Computed values

HSE06 + spin-orbit coupling run on rock-salt tin selenide in Fm3̄m finished: undoped Seebeck coefficient at room temperature = -71 uV/K, undoped Seebeck coefficient at 600 K = -36 uV/K, undoped Seebeck coefficient at 900 K = -14 uV/K